Calculated properties

r2SCAN meta-GGA gives C₅H₉N₂O₈Tb [#20] (remark: signs depend on the cell's orientation) a d14 (SHG) of -0.29 pm/V.
r2SCAN meta-GGA gives lithium sodalite (Al₃Li₄Si₃O₁₂Cl) (remark: signs depend on the cell's orientation) a d14 (SHG) of 0.21 pm/V.
r2SCAN meta-GGA predicts that chalcopyrite SnBeAs₂ (remark: signs depend on the cell's orientation) has a d14 (SHG) of 45.9 pm/V.